First-principles data

| Formula | Symmetry | Theory | Elastic compliance sum S11 + S12 at 0 K [1/TPa] | Elastic compliance S13 at 0 K [1/TPa] | Elastic compliance S33 at 0 K [1/TPa] |
|---|---|---|---|---|---|
| paramelaconite (Cu4O3) | - | DFT (r2SCAN) | 7.28 | -3.46 | 7.06 |
| Ba4 O10 Sn3 | I4/mmm | DFT (r2SCAN) | 3.84 | -1.31 | 5.28 |
| Se3 Te1 Zn4 | R3m | r2SCAN+rVV10 | 7.94 | -2.51 | 10.3 |